First-principles data

r2SCAN gives Cu₃SbTe₂S₂ (Cmm2, no. 35) a unit-cell volume (Z = 2) of 376.0 Å³.
M06-SX gives BaSi2 (P6/mmm) a volume of the conventional unit cell (3 atoms) of 74.18 Å³.
MACE-MPA-0 (machine-learned potential) gives Pd₃Se₂ (palladium selenide) (Cmcm, no. 63) a cell volume of 350.1 Å³, a number of formula units Z of 4 and a volume per atom of 17.51 Å³.
r2SCAN predicts that Li₂TaO₃(OH) (I4̄, no. 82) has a cell volume V (Z = 8) of 615.7 Å³ and a volume per atom of 9.620 Å³.
r2SCAN predicts that Fe3Ge (Pm-3m) has a unit cell volume of 49.08 Å³, a number of formula units Z of 1 and a volume per atom of 12.27 Å³.
PBE predicts that Ca2BiTaO6 (P4/mmm) has a unit cell volume (10 atoms) of 152.4 Å³.
r2SCAN predicts that intermetallic Ti₂CuAl₃ (R3̄m, no. 166) has a volume of the unit cell (hexagonal axes, Z = 3) of 272.2 Å³ and a volume per atom of 15.12 Å³.
PET-OMAD-S (machine-learned potential) gives intermetallic Ti₂Ga (I4/mmm, no. 139) a unit cell volume (6 atoms) of 94.90 Å³ and a volume per atom of 15.82 Å³.
LDA gives Rb₃NbSe₂Te₂ (Fmm2, no. 42) a cell volume V (Z = 4) of 1153 Å³.
vdW-DF-cx gives ordered Sn₀.₅Ge₀.₂₅Si₀.₂₅ (C2/m, no. 12) a unit cell volume of 456.8 Å³, a number of atoms in the cell of 16 and a volume per atom of 28.55 Å³.
PET-OMat-S (machine-learned potential) predicts that MoCr₂C (molybdenum chromium carbide) (Cmcm, no. 63) has a unit cell volume (Z = 4) of 169.9 Å³.
r2SCAN+D3(BJ)-ATM gives C7H5Br2NO2 (P-1) a volume of the unit cell (Z = 2) of 414.1 Å³.
HSE06 gives tetragonal GeP a volume of the unit cell of 70.69 Å³ and a number of atoms in the cell of 4.
r2SCAN gives ilmenite KSbO₃ a cell volume (hexagonal axes, 30 atoms) of 461.8 Å³.
PBEsol predicts that CaNiGeH (P4/nmm) has a unit cell volume of 117.6 Å³, a number of atoms in the cell of 8 and a volume per atom of 14.70 Å³.
r2SCAN gives BiPO4 (Cmcm) a volume of the conventional unit cell (Z = 4) of 342.7 Å³ and a volume per atom of 14.28 Å³.